GGA-PBEsol predicts that CsCl-type RuSi in Pm3̄m has a cell volume V of 24.64 Å³ and a number of formula units Z of 1.
r²SCAN gives monoclinic Y₂B₂O₄SeS in Cm a cell volume V (20 atoms) of 378.6 Å³ and a volume per atom of 18.93 Å³.
rev-vdW-DF2 gives rhombohedral Zr₃O in R3̄c a unit cell volume (hexagonal axes, Z = 6) of 426.5 Å³ and a volume per atom of 17.77 Å³.
r2SCAN+rVV10 predicts that Ce4O4I3Cl in P4mm has a conventional cell volume of 285.8 Å³, a number of atoms in the cell of 12 and a volume per atom of 23.82 Å³.
r2SCAN+rVV10 predicts that triclinic Zn₂Nb₂Te₅ in P1 has a conventional cell volume (Z = 8) of 1989 Å³.
r2SCAN+D3(BJ)-ATM predicts that cubic Cd₂Ta₂O₇ in Fd3̄m has a cell volume V (88 atoms) of 1116 Å³ and a volume per atom of 12.68 Å³.
r²SCAN gives Sc9Al4N6 in C2/m a cell volume (Z = 6) of 1614 Å³.
r²SCAN gives orthorhombic ZrGa₃Al₂ in Cmmm a conventional cell volume of 203.0 Å³ and a number of formula units Z of 2.